First-principles data

r²SCAN predicts that Co21In2B6 [Fm-3m, cubic] has a total spin moment per formula unit of 28.68 μB.